## BaZrF6 in Cmme, Er on Ba's site
r²SCAN with HSE06 band edges results
remark: further charges may be stable
zero phonon line (hole capture at charge 0): 6.60 eV
relaxation energy (hole capture at charge 0): 1.74 eV
mean phonon energy (hole capture at charge 0): 50 meV
lower bound on the Huang Rhys factor (hole capture at charge 0): 34.9
classical barrier to nonradiative capture (hole capture at charge 0): 3.38 eV
emission peak if radiative (hole capture at charge 0): 4.85 eV

## Al$_{6}$AsP$_{3}$Sb$_{2}$ in P1
DFT (r2SCAN) results
remark: without LO-TO splitting
highest zone-center phonon frequency: 424 cm⁻¹

## ditantalum silicide in I4/mcm, +1.6% [100] uniaxial strain, lateral dimensions fixed
r²SCAN+SOC results
density of states within about 0.2 eV of the Fermi level: 0.404 states/eV per atom

## calcium zinc arsenate hydroxide in P2$_{1}$2$_{1}$2$_{1}$, electron carriers
HSE06+SOC results
Seebeck coefficient at 600 K (doping 1e+18 per cm³): -470 μV/K
Seebeck coefficient at 600 K (doping 1e+19 per cm³): -275 μV/K
Seebeck coefficient at 600 K (doping 1e+20 per cm³): -108 μV/K

## Mn$_{2}$NiPtSb$_{2}$ (manganese nickel platinum antimonide) in R3m
r²SCAN+SOC results
orbital moments (spins along c, Ni): 0.014 μB
orbital moments (spins along a, Ni): 0.007 μB

## NaBi(CO$_{3}$)$_{2}$ in C2/c
DFT (r2SCAN) results
distance to the next valence band: 0.05 eV

## BaVF$_{7}$ (barium vanadium fluoride) in P2$_{1}$/m
DFT (r2SCAN) results
hole Frohlich coupling: 15.0
mean longitudinal polar phonon: 35 meV

## ordered Hg$_{0.5}$Cd$_{0.5}$Te in P-4m2
r²SCAN+rVV10 and r²SCAN results
elastic constant (C11): 65.3 GPa
elastic constant (C12): 26.2 GPa
elastic constant (C13): 37.9 GPa
elastic constant (C33): 53.0 GPa
elastic constant (C44): 19.3 GPa
elastic constant (C66): 7.7 GPa